First-principles data

With GW (G₀W₀@r²SCAN), we obtain for Na₂PdClBr₃ in Amm2 a theoretical minimum direct band gap of 3.070 eV.